{"formula": "Ag2O3", "sg": "Fdd2", "xc": "hybrid DFT (HSE06)", "total magnetic moment per formula unit [μB]": 0.00}
{"formula": "Nb2TaTi", "sg": "P4/mmm", "xc": "DFT (r2SCAN)", "total magnetic moment per formula unit [μB]": 0.00}
{"formula": "RuCu2O3", "sg": "Pnna", "xc": "DFT (r2SCAN)", "total magnetic moment per formula unit [μB]": 0.00}
{"formula": "Au9V2Nb", "sg": "P-3m1", "xc": "hybrid DFT (HSE06)", "remark": "another spin order may be lower", "total magnetic moment per formula unit [μB]": 9.62}
{"formula": "Ru3PdAl4", "sg": "Pmmm", "xc": "DFT (r2SCAN)", "total magnetic moment per formula unit [μB]": 0.00}
{"formula": "BiMn2Te", "sg": "I4/mmm", "xc": "DFT (r2SCAN)", "total magnetic moment per formula unit [μB]": 0.00}
{"formula": "NiAs-type CoAs", "xc": "DFT (r2SCAN)", "total magnetic moment per formula unit [μB]": 0.00}
{"formula": "PtLa2BaO5", "sg": "P4/mbm", "xc": "DFT (r2SCAN)", "total magnetic moment per formula unit [μB]": 0.00}
{"formula": "Ga2PdO5", "sg": "Pnnm", "xc": "DFT (r2SCAN)", "total magnetic moment per formula unit [μB]": 0.00}
{"formula": "PtCoTi4", "sg": "P4/mmm", "xc": "DFT (r2SCAN)", "remark": "another spin order may be lower", "total magnetic moment per formula unit [μB]": 0.63}
{"formula": "RhFr2F5", "sg": "P4/mmm", "xc": "hybrid DFT (HSE06)", "total magnetic moment per formula unit [μB]": 0.00}
{"formula": "Ge3SiO8", "sg": "P-421m", "xc": "DFT (r2SCAN)", "total magnetic moment per formula unit [μB]": 0.00}
{"formula": "MnNaRb2F6", "sg": "I4/mmm", "xc": "hybrid DFT (HSE06)", "remark": "the magnetic order is undecided", "total magnetic moment per formula unit [μB]": 4.0}
{"formula": "Ba7Ca2Mn3Nb2O20", "sg": "R-3m", "xc": "r2SCAN+U", "total magnetic moment per formula unit [μB]": 0.00}
{"formula": "Mn16Hf6GeSi6", "sg": "R3m", "xc": "DFT-PBE", "remark": "another spin order may be lower", "total magnetic moment per formula unit [μB]": 8.55}
{"formula": "Zn3SrO4", "sg": "P63mc", "xc": "DFT (r2SCAN)", "total magnetic moment per formula unit [μB]": 0.00}